Compound & Symmetry & Case & Functional & Result \\
\hline
Sc4RhAu3 & Pmmm & - & r²SCAN & bare intraband plasma frequency ħω_p 5.44 eV; smallest principal value of unscreened ħω_p 5.07 eV; lowest plasmon energy 12.12 eV; plasmonic figure of merit −ε′/ε″ at 633 nm 0.51; solar energy absorption of an opaque layer 40 %; visible transmittance T_vis at a film thickness of 10 nm 56 % \\
Y4SnBiN & Cmcm & - & r2SCAN+rVV10 & electronic density of states N(E_F) with SO coupling 0.42 per eV per atom \\
Cr3Ti4(PO4)6 & P-1 & - & r2SCAN+U shifted to the HSE06 gap & calculated optical absorption onset relative to E_g 0.48 eV; direct absorption onset at α = 10 μm⁻¹ 5.95 eV; direct absorption coefficient at 589 nm 0.00 per μm; theoretical maximum power conversion efficiency of a 0.5 μm thick solar cell from direct absorption 3.1 % \\
FeCoSn4 & I422 & - & r²SCAN & electronic density of states N(E_F) with SO coupling 0.43 per eV per atom \\
Y3ScO6 & R-3 & Sc vacancy, 3b site (0, 0, 0.5) & r2SCAN with HSE06 band edges & (2-/3-) level relative to the valence band maximum 2.04 eV; (2-/3-) level's depth below the conduction band minimum 4.17 eV \\
Cu2MgO4 & I4_1/a & - & r2SCAN with the gap of HSE06, with independent particles & film extinction coefficient at 365 nm 1.69; thin-film refractive index (n) at λ = 365 nm 3.87 \\
Ni3Cu & C2/m & - & r²SCAN & volume 10.7 A^3/atom \\
Ag7Cu2 & P-3m1 & Pt substitutional on Ag (site 2 of 4), 1 of 28 replaced & PET-MAD-S 1.6 (machine-learned potential) & substitution energy E_sub -0.44 eV \\